Simulation summary

Formula & Functional & Bader partial charge averaged over Fe sites [e] & Bader partial charge averaged over Pt sites [e] & Bader partial charge averaged over Cu sites [e] \\
\hline
tulameenite (FePt2Cu) & DFT-r2SCAN & 0.85 & -0.61 & 0.36 \\